Computed values

crystal  space group  theory  result
SnRe3Ge2  P6/mmm, #191  SevenNet-l3i5 (machine-learned potential)  conventional cell volume 111.2 Å³; number of atoms in the cell 6; volume per atom 18.53 Å³
W<sub>5</sub>Ta<sub>5</sub>N<sub>12</sub>  P321, No. 150  MACE-MPA-0 (machine-learned potential)  conventional cell volume (22 atoms) 237.1 Å³
InRbAsH  P6<sub>3</sub>mc, No. 186  DFT-r2SCAN  conventional cell volume 211.7 Å³; number of atoms in the cell 8
TeO2  P21/c  HSE06+D3  conventional cell volume (12 atoms) 181.0 Å³